DFT results

r2SCAN + spin-orbit coupling gives ordered LaSe1.75S0.25 [P1] (remark: The undoped crystal's own electrons and holes change the coefficient by 10 μV/K or more up to 10¹⁹ per cm³ at 600 K and up to 10¹⁹ at 900 K, and the second set's often at heavier doping and lower temperature too. Those values hang on the gap, and on giving electrons and holes the same relaxation time. r2SCAN usually makes a gap too narrow) an intrinsic S(300 K) along the σ_max axis of 501 μV/K, an intrinsic S(600 K) along the σ_max axis of 315 μV/K, an intrinsic S(900 K) along the σ_max axis of 251 μV/K, an intrinsic S at T = 300 K along the principal axis with the second-largest σ of 101 μV/K, an intrinsic S at T = 600 K along the principal axis with the second-largest σ of 150 μV/K and an intrinsic S at T = 900 K along the principal axis with the second-largest σ of 135 μV/K.

r²SCAN gives Sr3Ag4Al4 [I-43m] a Fermi-level density of states of 0.89 per eV per atom.

r²SCAN predicts that Sc4AuCBi [Cmcm] has a calculated band-gap energy of 0.00 eV.

r2SCAN+rVV10 predicts that Na2TlNbS4 [Fmm2] has a ΔH_f of -1.11 eV/atom.

r²SCAN predicts that Ba2Sr2SiGeS8 [Pm] has a CBM effective mass of 0.84 m0.

r²SCAN predicts that a Sc8As4Se3(0 1 0) slab [C2/m] (terminated by Sc4As2Se over Sc4As2Se2) has a workfunction of 3.25 eV.

Stillinger-Weber (force field) predicts that ordered Hg0.6Zn0.4S [Imm2] has a lowest Γ-point phonon frequency excluding acoustic modes (imaginary reported as negative) of 43.59 1/cm.

r2SCAN + spin-orbit coupling gives electrons in Sr3Te4O11 [P-1] a thermopower S with 1e+18 carriers/cm³ at 900 K of -701 μV/K, a thermopower S with 1e+19 carriers/cm³ at 900 K of -502 μV/K, a thermopower S with 1e+20 carriers/cm³ at 900 K of -303 μV/K and a thermopower S with 1e+21 carriers/cm³ at 900 K of -102 μV/K.

r2SCAN + spin-orbit coupling gives Hf2TiNi4Sb4 [I-42m] (remark: The undoped crystal's own electrons and holes change the coefficient by 10 μV/K or more up to 10¹⁸ per cm³ at 600 K and up to 10¹⁹ at 900 K, and the second set's often at heavier doping and lower temperature too. Those values hang on the gap, and on giving electrons and holes the same relaxation time. HSE06 gives these bands a gap of 0.73 eV) a σ_aa/τ at zero doping and T = 300 K of 1.6e-05 ×10¹⁸ per Ω m s, a σ_aa/τ at zero doping and T = 600 K of 0.026 ×10¹⁸ per Ω m s, a σ_aa/τ at zero doping and T = 900 K of 0.37 ×10¹⁸ per Ω m s, an intrinsic σ/τ along c at 300 K of 9.9e-06 ×10¹⁸ per Ω m s, an intrinsic σ/τ along c at 600 K of 0.015 ×10¹⁸ per Ω m s and an intrinsic σ/τ along c at 900 K of 0.25 ×10¹⁸ per Ω m s.

r²SCAN gives Li3CaFeN3 [R-3] a minimum Fe–N interatomic distance of 1.76 angstrom, a minimum Li–N interatomic distance of 1.98 angstrom and a minimum Ca–N interatomic distance of 2.50 angstrom.

r²SCAN gives RuS3O9 [Cc] a K_0 of 30 GPa.

r2SCAN with HSE06 band edges predicts that Tm on K's site in K2ZrSi3O9 [P63/m] (in the growth that favours it most) (remark: further charges may be stable) has an E_form at the VBM (q = +2) of -5.96 eV, an E_form at the VBM (q = +1) of -0.83 eV and an E_form at the VBM (q = 0) of 5.12 eV.

r2SCAN+rVV10 gives Ti6O(0001) [P-31c] grown on Ni3Si(111) [Pm-3m] a work per unit area to separate the interface into two free surfaces of 5.23 J m⁻², a closest atomic contact across the interface of 2.37 angstrom and a work function difference (Ti6O minus Ni3Si) of -0.243 eV.

r²SCAN gives PrSiAs3 [Pna21] a Fermi-level density of states of 0.073 per eV per atom.

r2SCAN+rVV10 gives Ba3Sb2S7 [C2/c] a mass per unit volume of 4.21 g cm⁻³, an energy relative to competing phases of -18 meV atom⁻¹ and a cohesive energy per atom of 4.28 eV/atom.

HSE06 gives Sr2SnAs2 [P4/mbm] a calculated band-gap energy of 0.00 eV.

r²SCAN predicts that Zr6ZnAl [P4/mmm] has a CIELAB lightness L* of 80, a CIELAB a* of 1, a CIELAB b* (+ yellow, − blue) of 3 and a CIELAB chroma C* of 4.

r²SCAN predicts that SrRhPdSn2 [P4/nmm] has a N(E_F) including spin-orbit coupling of 0.39 per eV per atom.

HSE06 gives an ordered Cd0.5Hg0.5O(11-20) slab [R-3m] (5.2 Å thick) an avg. NN distance r_NN of 2.025 angstrom, a film thickness t from the outermost nuclear positions of 3.614 angstrom and a shortest interatomic distance d_min of 1.965 angstrom.

r2SCAN+rVV10 gives Ca3SbTe [Cmce] a V_zz(Sb) of 7.88 ×10²¹ V/m², an asymmetry parameter of the electric field gradient at Sb of 0.09, an unsigned quadrupole coupling constant (QCC) of Sb of 103 MHz, a highest zero-field quadrupole resonance frequency of the Sb nuclei of 31.0 MHz, a V_zz(Te) of 8.72 ×10²¹ V/m² and an asymmetry parameter of the electric field gradient at Te of 0.25.

LDA gives Mg2CdZn3Te6 [P3m1] (+1.6% isotropic strain within the (0001) plane) a strain energy per atom of 3.964 meV atom⁻¹ and a mean in-plane normal stress in the tension-positive convention of 1.283 GPa.

PET-OMAD-S (machine-learned potential) gives Ba2AgAs [R-3m] a modulus of rigidity (Hill average) of 10.99 GPa, an isotropic Young's modulus in the Voigt–Reuss–Hill (VRH) scheme of 28.45 GPa, an elastic stiffness coefficient c11 of 40.29 GPa, an elastic stiffness coefficient c12 of 14.12 GPa, an elastic stiffness coefficient c13 of 18.53 GPa and an elastic stiffness coefficient c33 of 26.77 GPa.

r2SCAN+rVV10 gives TlAsH2Cl8 [P-1] an average Bader charge of Tl of 1.39 e, an average Bader charge of As of 1.35 e, an average Bader charge of H of 0.42 e and an average Bader charge of Cl of -0.45 e.

r²SCAN gives Mg3Pd12Sb [P4/mmm] a plasma frequency of 3.56 eV, a root mean square (RMS) electron velocity on the Fermi surface of 3.16 ×10⁵ m/s, a product of electrical resistivity ρ and carrier mean free path λ of 15.7 ×10⁻¹⁶ Ω m², a lowest free-carrier plasma energy of 3.25 eV, a plasma frequency along the direction where it is highest of 3.70 eV and a ρλ product along the best axis of 14.2 ×10⁻¹⁶ Ω m².